Computed values

Crystal & Space group & Theory & Result \\
\hline
PuO$_3$ & C2/c & r2SCAN meta-GGA & net magnetic moment 2.0 μB/formula unit \\
SnMnIn$_2$Te$_4$ & I$\bar{4}$2m & rSCAN & magnetic moment 0.00 μB/formula unit \\
Rh$_2$MgP & Fm$\bar{3}$m & r2SCAN meta-GGA & magnetic moment 1.02 μB per formula unit \\
PbCu2SiS4 & P3_121 & HSE06 hybrid DFT & magnetic moment 0.00 μB per formula unit \\